{"formula": "rhombohedral Mg₂Pd₃Si", "sg": "#166", "xc": "DFT (r2SCAN)", "dNN(Pd–Si) [Å]": 2.45, "dNN(Mg–Pd) [Å]": 2.80}
{"formula": "tetragonal Hf₃Pd₁₂Ag", "sg": "#123", "xc": "DFT (r2SCAN)", "dNN(Hf–Pd) [Å]": 2.73, "NN Pd–Pd separation [Å]": 2.80, "dNN(Pd–Ag) [Å]": 2.81}
{"formula": "cubic YFe₄Sb₁₂", "sg": "#204", "xc": "DFT (r2SCAN)", "dNN(Fe–Sb) [Å]": 2.56, "dNN(Y–Sb) [Å]": 3.40}
{"formula": "orthorhombic MgFeF₄", "sg": "#65", "xc": "r2SCAN+U", "dNN(Mg–F) [Å]": 1.96, "dNN(Fe–F) [Å]": 2.03}
{"formula": "orthorhombic La₂Mg₄NiRh", "sg": "#38", "xc": "DFT (r2SCAN)", "dNN(La–Rh) [Å]": 2.70, "dNN(Mg–Ni) [Å]": 2.75, "dNN(Mg–Rh) [Å]": 2.76, "dNN(La–Ni) [Å]": 2.78}
{"formula": "tetragonal BaPdGa₆", "sg": "#123", "xc": "DFT (r2SCAN)", "NN Ga–Ga separation [Å]": 2.58, "dNN(Pd–Ga) [Å]": 2.60, "dNN(Ba–Ga) [Å]": 3.42}
{"formula": "tetragonal Cu₂AlSnSe₄", "sg": "#121", "xc": "DFT (r2SCAN)", "dNN(Al–Se) [Å]": 2.40, "dNN(Cu–Se) [Å]": 2.43, "dNN(Sn–Se) [Å]": 2.75}
{"formula": "tetragonal Ca₂ZnAl₇", "sg": "#99", "xc": "DFT (r2SCAN)", "dNN(Zn–Al) [Å]": 2.46, "NN Al–Al separation [Å]": 2.55, "dNN(Ca–Al) [Å]": 3.24}
{"formula": "C14H8CdN4O4", "sg": "P21/c", "xc": "r2SCAN+rVV10", "dNN(C–H) [Å]": 1.08, "dNN(C–O) [Å]": 1.25, "dNN(C–N) [Å]": 1.32, "NN C–C separation [Å]": 1.36, "dNN(Cd–O) [Å]": 2.28}
{"formula": "monoclinic Pd₈AgAs₂", "sg": "#12", "xc": "DFT (r2SCAN)", "dNN(Pd–As) [Å]": 2.40, "dNN(Pd–Ag) [Å]": 2.69}
{"formula": "Zr3RhPt2ZnAl2", "sg": "Amm2", "xc": "DFT (r2SCAN)", "dNN(Rh–Al) [Å]": 2.52, "dNN(Rh–Zn) [Å]": 2.63, "dNN(Pt–Al) [Å]": 2.68, "dNN(Zr–Pt) [Å]": 2.80}
{"formula": "monoclinic C₁₂H₉BrClN₃O₃", "sg": "#9", "xc": "r2SCAN+rVV10", "dNN(C–H) [Å]": 1.08, "dNN(C–O) [Å]": 1.21, "dNN(O–N) [Å]": 1.24, "dNN(C–N) [Å]": 1.31, "NN C–C separation [Å]": 1.38, "dNN(C–Cl) [Å]": 1.73}